Reported measurements

formula	bulk modulus (measured) [GPa]
CaCO3 (R-3c, calcite)	71